First-principles data

O3-NaScO₂, -1% (0001) biaxial strain; r2SCAN meta-GGA; average electron effective mass: 1.12 m_0
PbSiS₄ (#82), 6 GPa; GLLB-SC; average electron effective mass: 0.32 m_0
ordered Na₀.₇₅Li₀.₂₅Br (#221); SCAN; average electron effective mass: 0.34 m_0
layered LiNbO₂, 16 GPa; DFT (PBEsol); average electron effective mass: 1.55 m_0
gallium scandium nitride (Ga₂ScN₃) (#119), at the lattice parameters of Ga₂AlN₃; DFT (PBEsol); average electron effective mass: 0.29 m_0
sodium chloride (NaCl), 4 GPa; SCAN; average electron effective mass: 0.39 m_0
antifluorite Rb₂O (#225); DFT-LDA; average electron effective mass: 0.33 m_0
NaCl-type CaSe, +1.5% strain applied along the [001] axis; DFT (PBE) (remark: doubtful); average electron effective mass: 0.40 m_0
ordered Ga₀.₅Al₀.₅N (#166), at the lattice parameters of InAlN₂; DFT (PBE); average electron effective mass: 0.26 m_0
ZnSiN₂ (#156), +2% (0001) biaxial strain; mBJ; average electron effective mass: 0.29 m_0
zincblende BP; WC; average electron effective mass: 0.29 m_0; vs experimental value: electron mass 0.67 m_e (zincblende, 300 K)
AgNCO (#160); r2SCAN meta-GGA; average electron effective mass: 0.65 m_0
Bi2IBr (C2/m); r²SCAN+D4; average electron effective mass: 0.26 m_0
CuI (P3m1); r²SCAN+D4; average electron effective mass: 0.26 m_0; vs experimental value: CuI (γ, zincblende, F-43m): electron mass 0.3 m_e
BiTeI (#186), sheet, thickness of 2 layers; PBE+D3(BJ); average electron effective mass: 0.31 m_0
InVO₄-V; r2SCAN meta-GGA; average electron effective mass: 2.60 m_0